Calculated properties

formula & symmetry & method & result \\
\hline
Cs3PaSe6Y2 & #12 & r2SCAN+rVV10 & Se 4p PDOS per atom integrated over occupied states 4.8; DOS-weighted average of E − E_F over occupied Se 4p states -3.96 eV \\
BiRhY & #216 & DFT (r2SCAN) & Y 4d PDOS per atom integrated over occupied states 1.9; DOS-weighted average of E − E_F over occupied Y 4d states -2.00 eV; Rh 4d PDOS per atom integrated over occupied states 8.5; DOS-weighted average of E − E_F over occupied Rh 4d states -1.90 eV; Bi 6s PDOS per atom integrated over occupied states 1.6; DOS-weighted average of E − E_F over occupied Bi 6s states -10.93 eV \\
CuInPd4 & #12 & DFT (r2SCAN) & Pd 4d PDOS per atom integrated over occupied states 9.4; DOS-weighted average of E − E_F over occupied Pd 4d states -2.58 eV; Cu 3d PDOS per atom integrated over occupied states 9.8; DOS-weighted average of E − E_F over occupied Cu 3d states -2.29 eV; In 5s PDOS per atom integrated over occupied states 1.1; DOS-weighted average of E − E_F over occupied In 5s states -6.56 eV \\
AuGe2SrZn & #119 & DFT (r2SCAN) & Au 5d PDOS per atom integrated over occupied states 9.7; DOS-weighted average of E − E_F over occupied Au 5d states -5.17 eV; Zn 3d PDOS per atom integrated over occupied states 10; DOS-weighted average of E − E_F over occupied Zn 3d states -7.76 eV; Ge 4s PDOS per atom integrated over occupied states 1.6; DOS-weighted average of E − E_F over occupied Ge 4s states -8.90 eV \\
GaNY3 & #63 & DFT (r2SCAN) & Y 4d PDOS per atom integrated over occupied states 1.8; DOS-weighted average of E − E_F over occupied Y 4d states -2.00 eV; Ga 4s PDOS per atom integrated over occupied states 1.2; DOS-weighted average of E − E_F over occupied Ga 4s states -6.13 eV; Ga 4p PDOS per atom integrated over occupied states 2.5; DOS-weighted average of E − E_F over occupied Ga 4p states -1.45 eV \\
BaScSb & P4/nmm & r2SCAN+rVV10 & Sb 5p PDOS per atom integrated over occupied states 4.5; DOS-weighted average of E − E_F over occupied Sb 5p states -2.90 eV \\
Cl6FrPa & #166 & r2SCAN+rVV10 & Pa 6d PDOS per atom integrated over occupied states 2.5; Pa 5f PDOS per atom integrated over occupied states 1.6; occupied Pa 5f band center relative to the valence band maximum -1.02 eV; Cl 3p PDOS per atom integrated over occupied states 5.3; occupied Cl 3p band center relative to the valence band maximum -1.29 eV \\
Cu2La4Sn5 & #12 & DFT (r2SCAN) & Sn 5s PDOS per atom integrated over occupied states 1.4; DOS-weighted average of E − E_F over occupied Sn 5s states -7.47 eV; Sn 5p PDOS per atom integrated over occupied states 2.8; DOS-weighted average of E − E_F over occupied Sn 5p states -2.39 eV \\
double perovskite Ba2NbO6Sc & #225 & DFT (r2SCAN) & O 2p PDOS per atom integrated over occupied states 5.1; occupied O 2p band center relative to the valence band maximum -1.80 eV \\
CCr2 & #162 & DFT (r2SCAN) & Cr 3d PDOS per atom integrated over occupied states 5.0; DOS-weighted average of E − E_F over occupied Cr 3d states -2.59 eV; C 2p PDOS per atom integrated over occupied states 3.4; DOS-weighted average of E − E_F over occupied C 2p states -4.78 eV \\
RbPbNbO4 & P21/m & DFT (r2SCAN) & Nb 4d PDOS per atom integrated over occupied states 2.7; occupied Nb 4d band center relative to the valence band maximum -2.67 eV; O 2p PDOS per atom integrated over occupied states 4.9; occupied O 2p band center relative to the valence band maximum -1.60 eV \\
C2H12F4N2O2V & #4 & r2SCAN+U+rVV10 & N 2p PDOS per atom integrated over occupied states 3.9; occupied N 2p band center relative to the valence band maximum -8.37 eV; H 1s PDOS per atom integrated over occupied states 0.5; occupied H 1s band center relative to the valence band maximum -7.45 eV; V 3d PDOS per atom integrated over occupied states 2.9; occupied V 3d band center relative to the valence band maximum -3.41 eV \\
Ba2O6Rb3U & #12 & r2SCAN+U & Rb 4p PDOS per atom integrated over occupied states 5.9; occupied Rb 4p band center relative to the valence band maximum -11.58 eV; Ba 5p PDOS per atom integrated over occupied states 5.9; occupied Ba 5p band center relative to the valence band maximum -12.06 eV; U 6d PDOS per atom integrated over occupied states 1.7; occupied U 6d band center relative to the valence band maximum -3.34 eV \\
AlGeW6 & #200 & DFT (r2SCAN) & Ge 4p PDOS per atom integrated over occupied states 3.0; DOS-weighted average of E − E_F over occupied Ge 4p states -5.00 eV \\
ordered Sr0.75Ca0.25FeO3 & #38 & r2SCAN+U & Fe 3d PDOS per atom integrated over occupied states 5.6; DOS-weighted average of E − E_F over occupied Fe 3d states -6.10 eV; O 2p PDOS per atom integrated over occupied states 5.1; DOS-weighted average of E − E_F over occupied O 2p states -2.69 eV \\
ordered Cs1.5Rb0.5CuP & #6 & r2SCAN+rVV10 & Cs 5p PDOS per atom integrated over occupied states 5.9; occupied Cs 5p band center relative to the valence band maximum -10.12 eV; Rb 4p PDOS per atom integrated over occupied states 6.0; occupied Rb 4p band center relative to the valence band maximum -12.77 eV; Cu 3d PDOS per atom integrated over occupied states 9.8; occupied Cu 3d band center relative to the valence band maximum -2.29 eV \\